First-principles data

* In4NSb3 (P3m1): r2SCAN meta-GGA cell volume 240.0 Å³, number of formula units Z 1, volume per atom 30.00 Å³
* HoPd2Si2 (I4/mmm): r2SCAN meta-GGA volume of the conventional unit cell (10 atoms) 168.8 Å³
* Na5H4F (C2/m): r2SCAN meta-GGA volume of the conventional unit cell 267.1 Å³, number of formula units Z 2, volume per atom 13.36 Å³
* Ta2Nb4Mo3W3 (Cm): SevenNet-l3i5 (machine-learned potential) unit cell volume (Z = 2) 409.6 Å³